Simulation summary

According to r2SCAN+U+rVV10, niningerite (magnesium monosulfide) has a total spin moment of 0.00 μB/formula unit.
According to r²SCAN, Th$_2$N$_2$Te [#139] has a total spin moment of 0.00 μB/formula unit.
At the r²SCAN level, Ba$_3$LaTa$_3$O$_{12}$ [#160] shows a total spin moment of 0.00 μB/formula unit.
According to r2SCAN+U, orthorhombic Fe$_2$W$_3$O$_{12}$ has a total spin moment of 0.00 μB/formula unit.